EuCu9Sn4 (I4/mcm) was studied in r2SCAN, where its formation energy equals -0.2 eV/atom.
Ga1 Nb4 Sb2 (I4/mcm, no. 140) was studied in r2SCAN, where its formation energy equals -0.4 eV/atom.
Within SCAN, LiGaSe2 (Ibam) (remark: doubtful: it includes the strain energy of another functional's geometry) is found to have a formation energy of -0.9 eV/atom.
Within r2SCAN, As1 P1 Sc2 (R-3m, no. 166) is found to have a formation energy of -1.6 eV/atom.
Within r2SCAN, Fr2AgAlF6 (Fm-3m) is found to have a formation energy of -3.0 eV/atom.
Al4 Ca3 Li4 N8 Sr1 (P1, no. 1) was studied in r2SCAN, where its formation energy equals -1.2 eV/atom.
Bi1 Lu2 O2 (I4/mmm, no. 139) was studied in PBEsol, where its formation energy equals -2.7 eV/atom.
Within r2SCAN, Pd3 Pt4 Zr2 (C2/m, no. 12) is found to have a formation energy of -0.9 eV/atom.
Ca3 Mg8 Na1 P7 S1 (P3m1, no. 156) was studied in HSE06, where its formation energy equals -1.1 eV/atom.
K2TlAsF6 (R3) was studied in LDA, where its formation energy equals -2.5 eV/atom.
Within r2SCAN, Ga1 O4 Ta1 (Cmmm, no. 65) (spin polarisation off) is found to have a formation energy of -2.6 eV/atom.
B4 F24 H16 Si6 Ti1 (C2, no. 5) was studied in r2SCAN, where its formation energy equals -2.0 eV/atom.
Within PET-OMAD-S (machine-learned potential), Hf3AlN2 (Immm) is found to have a formation energy of -1.0 eV/atom.
Cd1 Cu1 La1 Pd1 (R3m, no. 160) was studied in WC (remark: doubtful: it includes the strain energy of another functional's geometry), where its formation energy equals -0.4 eV/atom.
Cu4 Sn12 Sr1 (Im-3, no. 204) was studied in r2SCAN, where its formation energy equals 0.0 eV/atom.
Ni1 S4 Zr2 (Cm, no. 8) was studied in r2SCAN, where its formation energy equals -1.6 eV/atom.
Within HSE06, Ag2 Be1 Ge1 O4 (I-4, no. 82) is found to have a formation energy of -1.4 eV/atom.
Within r2SCAN, Fe1 Ge2 Mg1 (Pbam, no. 55) is found to have a formation energy of 0.0 eV/atom.
Within LAK, TiPdIn (P63/mmc) is found to have a formation energy of -0.4 eV/atom.
Bi2Pt2O7 pyrochlore was studied in r2SCAN+rVV10, where its formation energy equals -1.0 eV/atom.
Cu2 La1 Sc1 (Fm-3m, no. 225) was studied in HSE06 (remark: doubtful: it includes the strain energy of another functional's geometry), where its formation energy equals -0.1 eV/atom.
Within r2SCAN+rVV10, Mg1 Rb1 Te3 Tm1 (Cmcm, no. 63) is found to have a formation energy of -1.4 eV/atom.
ZrSnO3 (R-3) was studied in r2SCAN+U+rVV10, where its formation energy equals -2.7 eV/atom.
B3 Ba6 Bi1 S12 (P21/c, no. 14) was studied in BLYP (remark: it relaxed far from the starting structure), where its formation energy equals -1.5 eV/atom.